1. LaGeSe3 (space group P21/c): r²SCAN+rVV10 shifted to the HSE06 gap calculated absorption threshold measured from the band-gap energy 0.33 eV, direct absorption onset at α = 10 μm⁻¹ 2.97 eV, direct-transition absorption coefficient α(589 nm) 0.00 per μm, ideal solar cell efficiency for a 0.5 μm thick absorber with direct absorption only 9.3 %
2. PbIn₂UBr₈ (space group P1̄, No. 2): r²SCAN+U shifted to the HSE06 gap calculated absorption threshold measured from the band-gap energy 0.08 eV, direct absorption onset at α = 10 μm⁻¹ 4.27 eV, direct-transition absorption coefficient α(589 nm) 0.00 per μm, ideal solar cell efficiency for a 0.5 μm thick absorber with direct absorption only 15.9 %
3. MgTi11O20 (space group Cm): r²SCAN+U shifted to the HSE06 gap calculated absorption threshold measured from the band-gap energy 0.08 eV, direct absorption onset at α = 10 μm⁻¹ 1.65 eV, direct-transition absorption coefficient α(589 nm) 17 per μm, ideal solar cell efficiency for a 0.5 μm thick absorber with direct absorption only 29.0 %
4. Sr₆PtP₂N (space group P2₁/c, No. 14): r²SCAN+rVV10 shifted to the HSE06 gap calculated absorption threshold measured from the band-gap energy 0.12 eV, direct absorption onset at α = 10 μm⁻¹ 0.98 eV, direct-transition absorption coefficient α(589 nm) 19 per μm, ideal solar cell efficiency for a 0.5 μm thick absorber with direct absorption only 6.8 %
5. KCu₂TiCl₈ (space group P1̄, No. 2): r²SCAN+U+rVV10 shifted to the HSE06 gap calculated absorption threshold measured from the band-gap energy 0.12 eV, direct absorption onset at α = 10 μm⁻¹ 0.95 eV, direct-transition absorption coefficient α(589 nm) 6.1 per μm, ideal solar cell efficiency for a 0.5 μm thick absorber with direct absorption only 23.0 %
6. AgI₂ (space group P1̄, No. 2): r²SCAN+rVV10 shifted to the HSE06 gap calculated absorption threshold measured from the band-gap energy 0.07 eV, direct absorption onset at α = 10 μm⁻¹ 1.63 eV, ideal solar cell efficiency for a 0.5 μm thick absorber with direct absorption only 29.3 %
7. PbIn₂I₂Cl₂ (space group C2/m, No. 12): r²SCAN+rVV10 shifted to the HSE06 gap calculated absorption threshold measured from the band-gap energy 0.15 eV, direct absorption onset at α = 10 μm⁻¹ 3.02 eV, direct-transition absorption coefficient α(589 nm) 1.6 per μm, ideal solar cell efficiency for a 0.5 μm thick absorber with direct absorption only 19.7 %
8. Ba₃Nb₂S₉ (space group P2₁/c, No. 14): r²SCAN+rVV10 shifted to the HSE06 gap calculated absorption threshold measured from the band-gap energy 0.13 eV, direct absorption onset at α = 10 μm⁻¹ 2.58 eV, direct-transition absorption coefficient α(589 nm) 0.00 per μm, ideal solar cell efficiency for a 0.5 μm thick absorber with direct absorption only 14.8 %
9. Hf₂ZrNi₄Bi₂Sb₂ (space group I4̄2m, No. 121): r²SCAN shifted to the HSE06 gap calculated absorption threshold measured from the band-gap energy 0.44 eV, direct absorption onset at α = 10 μm⁻¹ 1.62 eV, direct-transition absorption coefficient α(589 nm) 42 per μm, ideal solar cell efficiency for a 0.5 μm thick absorber with direct absorption only 17.9 %
10. CuPdCl₄ (space group P1̄, No. 2): r²SCAN+rVV10 shifted to the HSE06 gap calculated absorption threshold measured from the band-gap energy 0.17 eV, direct absorption onset at α = 10 μm⁻¹ 2.88 eV, direct-transition absorption coefficient α(589 nm) 0.00 per μm, ideal solar cell efficiency for a 0.5 μm thick absorber with direct absorption only 9.6 %
11. PaOSCl (space group R3m, No. 160): r²SCAN shifted to the HSE06 gap+SOC calculated absorption threshold measured from the band-gap energy 0.26 eV, direct absorption onset at α = 10 μm⁻¹ 2.92 eV, direct-transition absorption coefficient α(589 nm) 0.00 per μm, ideal solar cell efficiency for a 0.5 μm thick absorber with direct absorption only 6.9 %
12. Y₂PaMoO₈ (space group Cmmm, No. 65): r²SCAN shifted to the HSE06 gap calculated absorption threshold measured from the band-gap energy 0.58 eV, direct absorption onset at α = 10 μm⁻¹ 4.33 eV, direct-transition absorption coefficient α(589 nm) 0.00 per μm, ideal solar cell efficiency for a 0.5 μm thick absorber with direct absorption only 6.5 %
13. Ba₂LaZn₂TaO₈ (space group P4/mmm, No. 123): r²SCAN shifted to the HSE06 gap calculated absorption threshold measured from the band-gap energy 2.80 eV, direct absorption onset at α = 10 μm⁻¹ 4.71 eV, direct-transition absorption coefficient α(589 nm) 0.00 per μm, ideal solar cell efficiency for a 0.5 μm thick absorber with direct absorption only 0.0 %
14. TlPbMn₂Cl₈ (space group P3̄, No. 147): r²SCAN+U+rVV10 shifted to the HSE06 gap calculated absorption threshold measured from the band-gap energy 0.12 eV, direct absorption onset at α = 10 μm⁻¹ 0.83 eV, direct-transition absorption coefficient α(589 nm) 7.6 per μm, ideal solar cell efficiency for a 0.5 μm thick absorber with direct absorption only 17.9 %
15. TlCeS2 (space group R-3m): r²SCAN+rVV10 shifted to the HSE06 gap calculated absorption threshold measured from the band-gap energy 0.67 eV, direct absorption onset at α = 10 μm⁻¹ 5.39 eV, direct-transition absorption coefficient α(589 nm) 0.00 per μm, ideal solar cell efficiency for a 0.5 μm thick absorber with direct absorption only 2.0 %
16. BaSr₂Np₃N₈ (space group R3m, No. 160): r²SCAN shifted to the HSE06 gap calculated absorption threshold measured from the band-gap energy 0.22 eV, direct absorption onset at α = 10 μm⁻¹ 2.61 eV, direct-transition absorption coefficient α(589 nm) 0.84 per μm, ideal solar cell efficiency for a 0.5 μm thick absorber with direct absorption only 18.3 %
17. CsV₂O₄(IO₃)₃ (space group Ima2, No. 46): r²SCAN shifted to the HSE06 gap calculated absorption threshold measured from the band-gap energy 0.03 eV, direct absorption onset at α = 10 μm⁻¹ 3.25 eV, direct-transition absorption coefficient α(589 nm) 0.00 per μm, ideal solar cell efficiency for a 0.5 μm thick absorber with direct absorption only 7.8 %
18. PdC₁₀N₂H₁₀Cl₄ (space group C2/m, No. 12): r²SCAN+rVV10 shifted to the HSE06 gap calculated absorption threshold measured from the band-gap energy 0.07 eV, direct absorption onset at α = 10 μm⁻¹ 4.33 eV, direct-transition absorption coefficient α(589 nm) 0.00 per μm, ideal solar cell efficiency for a 0.5 μm thick absorber with direct absorption only 9.7 %
19. KSeF6 (space group R-3m): r²SCAN shifted to the HSE06 gap calculated absorption threshold measured from the band-gap energy 0.03 eV, direct absorption onset at α = 10 μm⁻¹ 1.91 eV, direct-transition absorption coefficient α(589 nm) 2.0 per μm, ideal solar cell efficiency for a 0.5 μm thick absorber with direct absorption only 11.4 %
20. platinic bromide (space group P2/c, No. 13): r²SCAN+rVV10 shifted to the HSE06 gap calculated absorption threshold measured from the band-gap energy 0.19 eV, direct absorption onset at α = 10 μm⁻¹ 2.15 eV, direct-transition absorption coefficient α(589 nm) 7.5 per μm, ideal solar cell efficiency for a 0.5 μm thick absorber with direct absorption only 20.5 %
21. La₃AlTe₆ (space group Cmc2₁, No. 36): r²SCAN+rVV10 shifted to the HSE06 gap calculated absorption threshold measured from the band-gap energy 0.21 eV, direct absorption onset at α = 10 μm⁻¹ 2.71 eV, direct-transition absorption coefficient α(589 nm) 3.7 per μm, ideal solar cell efficiency for a 0.5 μm thick absorber with direct absorption only 20.9 %
22. ordered InAs₀.₇₅P₀.₂₅ (space group Pmm2, No. 25): r²SCAN+rVV10 shifted to the HSE06 gap calculated absorption threshold measured from the band-gap energy 0.08 eV, direct absorption onset at α = 10 μm⁻¹ 2.18 eV, direct-transition absorption coefficient α(589 nm) 9.0 per μm, ideal solar cell efficiency for a 0.5 μm thick absorber with direct absorption only 19.2 %
23. Ac₃CuAl₂O₉ (space group P3̄m1, No. 164): r²SCAN shifted to the HSE06 gap calculated absorption threshold measured from the band-gap energy 0.33 eV, direct absorption onset at α = 10 μm⁻¹ 2.65 eV, direct-transition absorption coefficient α(589 nm) 0.00 per μm, ideal solar cell efficiency for a 0.5 μm thick absorber with direct absorption only 12.3 %
24. Ca₆N₃H₂I (space group P3̄m1, No. 164): r²SCAN shifted to the HSE06 gap+SOC calculated absorption threshold measured from the band-gap energy 0.75 eV, direct absorption onset at α = 10 μm⁻¹ 3.60 eV, direct-transition absorption coefficient α(589 nm) 0.00 per μm, ideal solar cell efficiency for a 0.5 μm thick absorber with direct absorption only 1.9 %
25. Ba₂PaOsO₈ (space group P1̄, No. 2): r²SCAN shifted to the HSE06 gap calculated absorption threshold measured from the band-gap energy 0.31 eV, direct absorption onset at α = 10 μm⁻¹ 2.10 eV, ideal solar cell efficiency for a 0.5 μm thick absorber with direct absorption only 15.0 %
26. Pb₃Mn₅V₂O₁₆ (space group P3̄m1, No. 164): r²SCAN+U shifted to the HSE06 gap calculated absorption threshold measured from the band-gap energy 0.31 eV, direct absorption onset at α = 10 μm⁻¹ 2.04 eV, direct-transition absorption coefficient α(589 nm) 13 per μm, ideal solar cell efficiency for a 0.5 μm thick absorber with direct absorption only 20.7 %
27. Cs2Na2CeS4 (space group C2/m): r²SCAN+rVV10 shifted to the HSE06 gap calculated absorption threshold measured from the band-gap energy 0.35 eV, direct absorption onset at α = 10 μm⁻¹ 2.71 eV, direct-transition absorption coefficient α(589 nm) 0.00 per μm, ideal solar cell efficiency for a 0.5 μm thick absorber with direct absorption only 11.9 %
28. Mg3NpZr2N6 (space group C2/m): r²SCAN shifted to the HSE06 gap calculated absorption threshold measured from the band-gap energy 0.13 eV, direct absorption onset at α = 10 μm⁻¹ 1.80 eV, direct-transition absorption coefficient α(589 nm) 18 per μm, ideal solar cell efficiency for a 0.5 μm thick absorber with direct absorption only 28.1 %
29. ordered Cs₀.₅Na₀.₅AgSe (space group P3̄m1, No. 164): r²SCAN+rVV10 shifted to the HSE06 gap calculated absorption threshold measured from the band-gap energy 0.02 eV, direct absorption onset at α = 10 μm⁻¹ 2.38 eV, direct-transition absorption coefficient α(589 nm) 6.2 per μm, ideal solar cell efficiency for a 0.5 μm thick absorber with direct absorption only 32.2 %
30. Rb2Ni3Se4 (space group Fddd): r²SCAN shifted to the HSE06 gap calculated absorption threshold measured from the band-gap energy 0.46 eV, direct absorption onset at α = 10 μm⁻¹ 2.59 eV, direct-transition absorption coefficient α(589 nm) 0.081 per μm, ideal solar cell efficiency for a 0.5 μm thick absorber with direct absorption only 14.2 %
31. Rb₂CdPb (space group Cmcm, No. 63): r²SCAN shifted to the HSE06 gap calculated absorption threshold measured from the band-gap energy 0.31 eV, direct absorption onset at α = 10 μm⁻¹ 1.47 eV, direct-transition absorption coefficient α(589 nm) 76 per μm, ideal solar cell efficiency for a 0.5 μm thick absorber with direct absorption only 7.7 %
32. InTiF₅ (space group Immm, No. 71): r²SCAN+U shifted to the HSE06 gap calculated absorption threshold measured from the band-gap energy 0.64 eV, direct absorption onset at α = 10 μm⁻¹ 3.20 eV, direct-transition absorption coefficient α(589 nm) 0.00 per μm, ideal solar cell efficiency for a 0.5 μm thick absorber with direct absorption only 3.0 %